{"compound": "Li2NaSe2S7", "space_group": "Imm2", "method": "r2SCAN+D3(BJ)-ATM", "remark": "doubtful: the cell and its end members may not have kept one structure", "NaLi2Se9–NaLi2S9 mixing energy (Imm2 endmembers as reference) [meV atom⁻¹]": 7.453}